Simulation summary

r2SCAN+D3(BJ) run on BiCu2LaO2Se2 (P4mm, #99) finished: volume of the unit cell (8 atoms) = 139.1 Å³, volume per atom = 17.39 Å³
DFT-PBE run on Fe3Sm4B5 (C2/m, #12) finished: volume of the unit cell (Z = 2) = 401.8 Å³, volume per atom = 16.74 Å³
DFT-PBEsol run on ZnCu6Mg (P4/mmm, #123) finished: volume of the unit cell (8 atoms) = 98.58 Å³
DFT-r2SCAN run on CuAg (Pm-3m, #221) finished: volume of the unit cell (Z = 1) = 28.76 Å³
DFT-HSE06 run on Ni2PtCo3Fe2 (Pmm2, #25) (remark: doubtful: it relaxed to a cell whose proportions differ from the given one's by over 8%) finished: volume of the unit cell (Z = 1) = 99.24 Å³, volume per atom = 12.40 Å³
MACE-MPA-0 (machine-learned potential) run on Mn6Si3Ge (R3m, #160) finished: volume of the unit cell (hexagonal axes, 30 atoms) = 392.7 Å³, volume per atom = 13.09 Å³
DFT-HSE06 run on Mg5Zn (Amm2) finished: volume of the unit cell = 255.6 Å³, number of atoms in the cell = 12
DFT (LDA) run on hcp ruthenium finished: volume of the unit cell = 26.42 Å³, number of atoms in the cell = 2
r2SCAN+U run on Cr5O12 (P21/c, #14) finished: volume of the unit cell (68 atoms) = 950.0 Å³, volume per atom = 13.97 Å³
DFT-PBEsol run on delta-WN (P-6m2) finished: volume of the unit cell = 20.08 Å³, number of atoms in the cell = 2, volume per atom = 10.04 Å³
DFT-r2SCAN run on Y3ScZn8 (R3m) finished: volume of the unit cell (hexagonal axes, 36 atoms) = 657.7 Å³
DFT (LDA) run on rock-salt SnSe (Fm-3m) finished: volume of the unit cell = 204.0 Å³, number of formula units Z = 4, volume per atom = 25.50 Å³
SevenNet-0+D3(BJ) (machine-learned potential) run on Ga4SeS3 (Cm, #8) finished: volume of the unit cell (16 atoms) = 358.9 Å³, volume per atom = 22.43 Å³
DFT-r2SCAN run on ZnCu2SiSeSTe2 (Cm, #8) finished: volume of the unit cell (16 atoms) = 366.3 Å³
PET-OMAD-S+D3(BJ) (machine-learned potential) run on GaScAs2 (P3m1, #156) finished: volume of the unit cell = 194.6 Å³, number of atoms in the cell = 8
revTPSS run on B2 RuGa (Pm-3m) finished: volume of the unit cell = 26.69 Å³, number of formula units Z = 1
DFT-HSE06 run on PtAg5 (Pmmm, #47) finished: volume of the unit cell (Z = 1) = 102.8 Å³, volume per atom = 17.13 Å³
r2SCAN+SOC run on AuZr (Pmma, #51) finished: volume of the unit cell (4 atoms) = 77.52 Å³
DFT-r2SCAN run on Y11La4S22 (C2/m, #12) finished: volume of the unit cell (Z = 2) = 1800 Å³
MACE-MPA-0+D3(BJ) (machine-learned potential) run on Al5P2As2Sb (R3m) finished: volume of the unit cell (hexagonal axes) = 677.3 Å³, number of atoms in the cell = 30
DFT-r2SCAN run on Cu2SiSe3 (Cc) finished: volume of the unit cell = 496.1 Å³, number of atoms in the cell = 24
DFT-PBEsol run on Sr2AuSbO6 (C2/m) finished: volume of the unit cell (20 atoms) = 284.1 Å³
DFT-PBEsol run on In4Ga3As4Sb3 (R3m, #160) finished: volume of the unit cell (hexagonal axes) = 1192 Å³, number of atoms in the cell = 42
AM05 run on titanium(IV) nitride (Ti3N4) (R-3m, #166) finished: volume of the unit cell (hexagonal axes, Z = 3) = 205.0 Å³, volume per atom = 9.761 Å³